Q: What does r2SCAN+U give for aluminum molybdenum oxide (Al₂MoO₆) [No. 136]?
A: The cell volume V (18 atoms) is 172.4 Å³.

Task: estimate the PBE result for CrC₆O₆ [No. 62].
Answer: cell volume V (Z = 4) 1023 Å³

Q: What does EAM (force field) give for Ti3MoAl2 [P-3m1]?
A: The cell volume V (Z = 1) is 106.1 Å³.

Task: estimate the r²SCAN result for PbF2 [P4/nmm].
Answer: cell volume V 93.54 Å³ and number of atoms in the cell 6